| crystal | symmetry | theory | result |
|---|---|---|---|
| LaTaON$_2$ | Pmc2$_1$ | r²SCAN | constant-volume heat capacity at 50 K 21.5 J/(mol K); constant-volume heat capacity at 100 K 48.5 J/(mol K); constant-volume heat capacity at 200 K 82.0 J/(mol K); constant-volume heat capacity at 298 K 98.5 J/(mol K); constant-volume heat capacity at 600 K 116.5 J/(mol K); constant-volume heat capacity at 1000 K 121.5 J/(mol K) |
| Zr$_2$Rh$_3$Pd$_3$ | Pmmm | r²SCAN | E_above_hull 42 meV/atom; E$_{coh}$ per atom 5.76 eV per atom; DOS at the Fermi level 0.77 per eV per atom; unrenormalized Sommerfeld coefficient γ$_0$ 14.40 mJ/(mol K²); density ρ 10.8 g/cm3 |
| doubly substituted Cu$_6$Sn$_5$ (Cu → Pd at 1 of 12 Cu sites, Sn → Zn at 4 of 10 Sn sites) | - | r²SCAN | reaction volume change ΔV/V$_0$ (elements → compound) -0.915 %; ΔH$_f$ -0.0550 eV/atom; ΔE vs. competing phases 0.060 eV/atom |
| BaNi$_2$Ga$_2$ | C2/m | PBEsol+DMFT | Sommerfeld coefficient 8.255 mJ/(mol K²) |